Q: What does PBEsol+DMFT at 600 K with a fixed double counting give for Sc2Ni21B6 (Fm-3m)?
A: The magnetic-ion character at the poorer band edge in DMFT, set to 0 if gapless or if a wide band determines the gap is 0.00 % and the electronic heat capacity coefficient by DMFT is 59.2 mJ/(mol K²).

Q: What does DFT-r2SCAN give for V4AlSiC2 (P-6m2)?
A: The E_above_hull is 28 meV atom⁻¹, the cohesion energy is 5.86 eV atom⁻¹, the electronic DOS g(EF) is 0.45 per eV per atom, the bare linear specific-heat coefficient γb is 8.48 mJ/(mol K²) and the density ρ is 5.10 g/cc.